Calculated properties

Sc3VO6 (space group R-3), Hf substituting for V (site 2 of 2), 1 in 4 by hybrid DFT (HSE06) -> calculated gap between filled and empty levels 0.906 eV, net spin moment of the cell 7 μB, largest spin moment on one atom 2.545 μB
orthorhombic HBiSe2O6 (space group Cmc21, No. 36), neutral bismuth-on-selenium antisite defect (site 2 of 2), 60-site supercell by LC-ωPBE -> calculated gap between filled and empty levels 5.741 eV, net spin moment of the cell 1 μB, largest spin moment on one atom 0.202 μB
monoclinic SrYBS4 (space group P21/m, No. 11), neutral sulfur monovacancy (site 2 of 3), 28-site supercell by hybrid DFT (HSE06) -> calculated gap between filled and empty levels 1.365 eV
WMo3S2Te6 (space group Imm2), neutral Te-on-Mo antisite (next to 6 Te), 24-atom cell by hybrid DFT (HSE06) -> calculated gap between filled and empty levels 0.000 eV
TiMnO4 (space group P21/c), neutral Mn vacancy, 36-atom cell by DD-RSH-CAM -> calculated gap between filled and empty levels 0.563 eV, net spin moment of the cell 1 μB, largest spin moment on one atom 2.877 μB
Sc2In3GaN6 (space group Pm), neutral N vacancy (next to 5 In and 1 Sc), 24-atom cell by DFT (r2SCAN) -> calculated gap between filled and empty levels 0.000 eV
Te2Br (space group Pnma), I substituting for Te (site 1 of 4), 1 in 32 by HSE06+D3(BJ) (remark: doubtful: the cell isn't fully relaxed) -> calculated gap between filled and empty levels 0.000 eV
stannite copper cadmium tin selenide, substitutional sodium impurity at the copper site, sublattice concentration 1/8 by r2SCANh -> calculated gap between filled and empty levels 0.605 eV
Li4NbFe3O12 (space group P2), Co substituting for Fe (site 2 of 3), 1 in 6 by HSEsol (remark: not the ground state) -> calculated gap between filled and empty levels 1.054 eV, net spin moment of the cell 17 μB, largest spin moment on one atom 2.714 μB
triclinic CdSnPSb (space group P1, No. 1), substitutional gallium impurity at the tin site, sublattice concentration 1/10 by hybrid DFT (HSE06) -> calculated gap between filled and empty levels 0.000 eV
stannite copper zinc germanium sulfide (space group I-42m, No. 121), substitutional tin impurity at the sulfur site, sublattice concentration 1/16 by DFT (PBEsol) -> calculated gap between filled and empty levels 0.000 eV
tetragonal RbCl2 (space group I4/mmm, No. 139), substitutional selenium impurity at the chlorine site (6-fold site), sublattice concentration 1/20 by hybrid DFT (HSE06) (remark: doubtful: the cell's symmetry or starting geometry may have kept it from a lower structure) -> calculated gap between filled and empty levels 1.075 eV
tetragonal In3NP2 (space group I-4m2, No. 119), substitutional oxygen impurity at the phosphorus site, sublattice concentration 1/10 by hybrid DFT (HSE06) -> calculated gap between filled and empty levels 0.000 eV